- AuRh2La2 in P2/m, No. 10: HISS conventional cell volume 116.3 Å³, number of formula units Z 1
- AuRuSc2 in P42/mmc, No. 131: PET-OMAD-S (machine-learned potential) conventional cell volume (16 atoms) 275.7 Å³
- Cu6SrF8 in R-3, No. 148: PET-MAD-S 1.6 (machine-learned potential) conventional cell volume (hexagonal axes, 45 atoms) 556.7 Å³
- ScGe2TaO8 in I-4, No. 82: PBE conventional cell volume 247.5 Å³, number of atoms in the cell 24, volume per atom 10.31 Å³
- ZrGa2NiN4 in P-3m1, No. 164: r²SCAN conventional cell volume 100.6 Å³, number of atoms in the cell 8
- Rb2U2O7 in P21/c: r²SCAN conventional cell volume 393.1 Å³, number of formula units Z 2
- Os3YLu6 in P4/mmm, No. 123: r²SCAN conventional cell volume (Z = 1) 239.7 Å³, volume per atom 23.97 Å³
- TiCuLa2O6 in P21/c, No. 14: r2SCAN+U conventional cell volume (Z = 2) 247.0 Å³, volume per atom 12.35 Å³
- La2STeH2 in P-3m1, No. 164: PBEsol conventional cell volume 117.0 Å³, number of atoms in the cell 6, volume per atom 19.51 Å³
- InScSb2B3N3Te6 in P3, No. 143: rev-vdW-DF2 conventional cell volume 399.5 Å³, number of formula units Z 1
- FePtO3 in R-3: PBEsol (remark: not the ground state) conventional cell volume (hexagonal axes, 30 atoms) 321.3 Å³
- Sc3Al2N5 in Immm: LDA conventional cell volume 198.8 Å³, number of formula units Z 2
- PbGeI4 in C2/m, No. 12: PET-OMat-S (machine-learned potential) conventional cell volume (Z = 2) 472.8 Å³, volume per atom 39.40 Å³
- GaInAs2 in Pmc21, No. 26: r²SCAN conventional cell volume 204.0 Å³, number of formula units Z 2, volume per atom 25.50 Å³
- Pb2CdSn3Te6 in P4/mmm: PBEsol conventional cell volume 372.4 Å³, number of formula units Z 1
- PtGe4S3Te2 in I4mm: r²SCAN conventional cell volume (Z = 2) 445.1 Å³, volume per atom 22.26 Å³
- Bi3In in P-3m1, No. 164: r2SCAN+rVV10 conventional cell volume (Z = 2) 277.9 Å³, volume per atom 34.74 Å³
- Sr2TiRuO6 in I4/m: PBEsol (remark: doubtful) conventional cell volume (Z = 2) 236.5 Å³
- CoGa3 in P42/mnm: r²SCAN conventional cell volume (Z = 4) 244.5 Å³, volume per atom 15.28 Å³
- Al2Ga4PSb5 in R3, No. 146: r²SCAN conventional cell volume (hexagonal axes) 989.0 Å³, number of formula units Z 3
- Ca2SnSbO6 in P21/m: r²SCAN conventional cell volume (Z = 2) 257.0 Å³, volume per atom 12.85 Å³
- LaHf2Al4 in I4/mmm: HSE06 conventional cell volume (Z = 2) 297.7 Å³
- Zn2P2S6 in C2/m, No. 12: SCAN conventional cell volume 408.6 Å³, number of atoms in the cell 20
- SnHgCu2Te4 in Cmcm, No. 63: r2SCAN+rVV10 conventional cell volume (Z = 4) 1003 Å³
- Pd5Y2Si2 in P4/mmm, No. 123: vdW-DF3-opt1 conventional cell volume 151.7 Å³, number of atoms in the cell 9
- CsRbPa2Te6 in Fm-3m: r²SCAN conventional cell volume (40 atoms) 1674 Å³
- GaScO3 in P63/mmc, No. 194: r²SCAN conventional cell volume 109.9 Å³, number of atoms in the cell 10, volume per atom 10.99 Å³
- cubic BAs: PBE conventional cell volume 114.3 Å³, number of formula units Z 4, volume per atom 14.28 Å³
- Al2CoRu in I4mm, No. 107: MACE-MPA-0 (machine-learned potential) conventional cell volume (Z = 8) 405.4 Å³
- Ta2Co in I4/mcm: r2SCAN+SOC conventional cell volume 183.3 Å³, number of formula units Z 4
- Cu: optB86b-vdW conventional cell volume 46.71 Å³, number of atoms in the cell 4, volume per atom 11.68 Å³
- AlRh2Si2 in P-3m1, No. 164: OFR2 conventional cell volume 71.70 Å³, number of atoms in the cell 5, volume per atom 14.34 Å³